First-principles data

Within r2SCAN+rVV10 with HSE06 band edges, a Li dopant on a Mg site in MgCd₂Te₃ (space group Cc, monoclinic) is found to have a (+/0) CTL above the VBM of 0.03 eV, a (+/0) CTL below the CBM of 2.12 eV, a (0/−) CTL above the VBM of 0.10 eV and a (0/−) CTL below the CBM of 2.05 eV.